VZn₃ intermetallic in Pm3̄m was studied in LDA, where its volume of the conventional unit cell equals 51.54 Å³ and its number of formula units Z equals 1.

Within r²SCAN+rVV10, chromium trioxide in Ama2 is found to have a unit cell volume of 219.6 Å³ and a number of formula units Z of 4.

Within PET-MAD-S 1.6 (machine-learned potential), the francium rubidium lutetium fluoride Fr₂RbLuF₆ in Fm3̄m is found to have a unit cell volume of 911.7 Å³ and a number of formula units Z of 4.

Within LDA, potassium germyl in P2₁/m is found to have a unit cell volume of 145.3 Å³ and a number of atoms in the cell of 10.

the bismuth zirconium oxide Bi₂Zr₅O₁₃ in P2₁/c was studied in r²SCAN, where its unit cell volume equals 1059 Å³ and its number of formula units Z equals 4.

Ti₂SiSb₃ in P4̄m2 was studied in r²SCAN, where its cell volume (Z = 1) equals 119.1 Å³ and its volume per atom equals 19.85 Å³.

Within r²SCAN+D3(BJ), Zr3Pd2Zn in P4mm is found to have a conventional cell volume of 108.9 Å³, a number of formula units Z of 1 and a volume per atom of 18.16 Å³.

Within PBEsol, Ru₂PtGa₃ intermetallic in Cmmm is found to have a unit cell volume of 164.2 Å³ and a number of atoms in the cell of 12.

TiNb₂Mo₅ intermetallic in I4/mmm was studied in BEEF-vdW, where its cell volume (Z = 2) equals 261.7 Å³.

Cs5Tl3Ni8Cr12O48 in P1 was studied in r²SCAN+U, where its unit cell volume (Z = 1) equals 1114 Å³.

the barium strontium hafnium oxide BaSrHf₂O₆ in R3 was studied in LDA, where its unit cell volume (hexagonal axes) equals 440.7 Å³, its number of formula units Z equals 3 and its volume per atom equals 14.69 Å³.

Within r²SCAN, Sc5As4Se in Immm is found to have a unit cell volume of 409.4 Å³ and a number of atoms in the cell of 20.

calcium pyrotantalate in P1̄ was studied in PET-OMat-S (machine-learned potential), where its conventional cell volume equals 337.7 Å³ and its number of atoms in the cell equals 22.

Within MACE-MPA-0 (machine-learned potential), the cobalt hafnium germanide Co₂HfGe₂ in I4/mmm is found to have a volume of the conventional unit cell of 145.7 Å³, a number of formula units Z of 2 and a volume per atom of 14.57 Å³.

the lanthanum copper silicide LaCu₅Si₃ in Cmcm was studied in r²SCAN, where its volume of the unit cell equals 545.8 Å³ and its number of formula units Z equals 4.

the thallium beryllium neptunium chloride TlBe₂NpCl₈ in R3̄ was studied in r²SCAN+U, where its volume of the conventional unit cell (hexagonal axes, 36 atoms) equals 919.1 Å³.

HfZrMoIr intermetallic in P4mm was studied in r²SCAN, where its unit cell volume equals 71.63 Å³, its number of atoms in the cell equals 4 and its volume per atom equals 17.91 Å³.

the titanium vanadium boride TiVB₂ in Amm2 was studied in PBEsol, where its unit cell volume (8 atoms) equals 76.56 Å³.

Within PET-MAD-S 1.6 (machine-learned potential), Cu3AsTe4 in Pmn21 is found to have a volume of the unit cell of 426.4 Å³, a number of atoms in the cell of 16 and a volume per atom of 26.65 Å³.

Within PBE+D3(BJ), Re₃NbS₆Se₂ in P3m1 is found to have a conventional cell volume of 213.5 Å³, a number of atoms in the cell of 12 and a volume per atom of 17.80 Å³.

Within PBEsol, Ru₂NiAl₂ intermetallic in I4mm is found to have a volume of the unit cell (10 atoms) of 127.0 Å³.

the mercury cadmium telluride Hg₃CdTe₄ in P4̄3m was studied in HSEsol, where its conventional cell volume (8 atoms) equals 271.7 Å³ and its volume per atom equals 33.96 Å³.

Within r²SCAN, NbIn2 in P4/mmm is found to have a volume of the unit cell (3 atoms) of 64.86 Å³ and a volume per atom of 21.62 Å³.

Within PBEsol, the lead cadmium oxide PbCdO₂ in P4/mmm is found to have a conventional cell volume (4 atoms) of 60.67 Å³.